Computed values

We ran r²SCAN+rVV10 on RuAl (110)/HfN (001) and found that its work of separation is 3.39 J m-2, its Wad (capped at 2γ_metal) is 3.39 J m-2, its Young's contact angle is 75 degrees and its vertical distance across the interface is 2.40 Å.
We ran r²SCAN+rVV10 on MgGeP2 (110) (I-42d) on AgAlSe2 (110) (I-42d), lattice match 2 and found that its work of separation is 0.90 J m-2, its min. cross-interface atomic distance is 2.29 Å and its interface dipole Δ is -0.08 eV.
We ran r²SCAN+rVV10 on Ba (110)/B-terminated HfB2 (0001) and found that its work of separation is 3.19 J m-2, its Wad (capped at 2γ_metal) is 0.80 J m-2, its Young's contact angle is 0 degrees and its vertical distance across the interface is 2.34 Å.
When BaCO3 (101) (Pnma) on ZrSe3 (001) (P21/m) is calculated with r²SCAN+rVV10, the work of separation is 0.25 J m-2, the smallest cross-interface atomic separation is 3.30 Å and the interface dipole Δ is -0.08 eV.
We ran r²SCAN+rVV10 on MoP (10-10) (P-6m2) on Zn (0001) (P63/mmc) and found that its work of separation is 1.36 J m-2, its smallest cross-interface atomic separation is 2.43 Å and its contact potential difference is 1.15 eV.
When Rh(001) on Pb-ended PbTiO3(100) (tetragonal perovskite structure) is calculated with r²SCAN+rVV10 (remark: this method failed a lab check: a work of adhesion's change between two substrates), the work of separation is 1.36 J m-2, the Wad (capped at 2γ_metal) is 1.36 J m-2 and the Young's contact angle is 124 degrees.
We ran r²SCAN+rVV10 on AuSn (10-11) (P63/mmc) on SrHg (110) (Pm-3m) and found that its work of separation is 1.79 J m-2, its smallest cross-interface atomic separation is 2.67 Å and its contact potential difference is 1.69 eV.
When Cmc21 Bi2SiO5(100) on R-3m NaLuS2(10-14) is calculated with r²SCAN+rVV10, the work of separation is 1.10 J m-2, the smallest cross-interface atomic separation is 2.11 Å and the interface dipole Δ is -0.69 eV.
We ran r²SCAN+rVV10 on TbZn (110) (Pm-3m) on Y3TaO7 (010) (C2221), lattice match 3 (remark: this method failed a lab check: work of separation) and found that its work of separation is 1.45 J m-2.
We ran r²SCAN+rVV10 on TiSi (210) (Pnma) on BaMg2Bi2 (10-11) (P-3m1) (remark: this method failed a lab check: work of separation) and found that its work of separation is 0.915 J m-2.
When HfSiO4 (101) (I41/amd) on ZnSe (110) (F-43m) is calculated with r²SCAN+rVV10, the work of separation is 0.581 J m-2, the smallest cross-interface atomic separation is 1.98 Å and the interface dipole Δ is -1.22 eV.
When Pm-3m Cu3Au(111) on Cmcm SrSn(010) is calculated with r²SCAN+rVV10, the work of separation is 1.53 J m-2, the smallest cross-interface atomic separation is 2.74 Å and the contact potential difference is 3.01 eV.